First-principles data

Q: What does DFT-r2SCAN give for TlAs (space group Cmcm, no. 63)?
A: The total DOS at the Fermi energy is 0.29 per eV per atom.

Task: estimate the r2SCAN+rVV10 result for Cs2Pt3Po4 (space group C2/m, no. 12).
Answer: crystal density 8.99 g/cm^3, ΔE vs. competing phases 28 meV atom⁻¹ and cohesive energy 3.82 eV per atom

Task: estimate the DFT-PBEsol result for europium(II) hydride (space group Fm-3m, no. 225) (remark: without LO-TO splitting).
Answer: highest Γ-point phonon frequency 962 cm-1

Q: What does DFT-PBEsol give for PdCu4Al2 (space group R-3m, no. 166)?
A: The formation energy per atom is -0.33 eV per atom.

Q: What does Boltzmann equation in PET-MAD, on a structure that the potential relaxed and DFT didn't give for palladium dioxide (space group Pnnm, no. 58) (temperature: 300)?
A: The isotropic average of the lattice thermal conductivity κl at 300 K from MLP-based BTE calculations is 35.00 W m⁻¹ K⁻¹, the phonon thermal conductivity in the direction of highest conductivity at 300 K from Boltzmann transport calculations with an ML potential is 46.87 W m⁻¹ K⁻¹, the lowest directional lattice thermal conductivity at 300 K from the Boltzmann transport equation with a machine-learning interatomic potential is 27.62 W m⁻¹ K⁻¹, the ratio of maximum to minimum directional lattice thermal conductivity at 300 K from the Boltzmann transport equation with a machine learning interatomic potential is 1.70, the isotropic average of κl at 300 K in the absence of isotopic disorder (MLFF-based Boltzmann transport calculation) is 36.66 W m⁻¹ K⁻¹ and the average phonon broadening relative to mode frequency at 300 K from the BTE with a machine-learning force field is 0.7 %.

Task: estimate the DFT-r2SCAN result for Ba2MgReO6 (space group Fm-3m).
Answer: crystal density 7.31 g/cm^3, ΔE vs. competing phases -38 meV atom⁻¹, cohesive energy 5.75 eV per atom and total DOS at the Fermi energy 0.40 per eV per atom

Q: What does Boltzmann equation in r2SCAN+rVV10 give for PtZrSe4 (space group P-3m1, no. 164) (temperature: 300)?
A: The average κL at 300 K (BTE, r2SCAN) is 22.50 W m⁻¹ K⁻¹, the worst-direction phonon thermal conductivity kph at 300 K (Boltzmann transport, r2SCAN) is 1.02 W m⁻¹ K⁻¹ and the off-diagonal share of the lattice thermal conductivity at 300 K from r2SCAN Boltzmann transport is 1 %.

Task: estimate the DFT-r2SCAN result for zinc blende palladium hydride.
Answer: r2SCAN square-wire resistivity ρ (w = 8 nm, T = 300 K) 19.7 μΩ·cm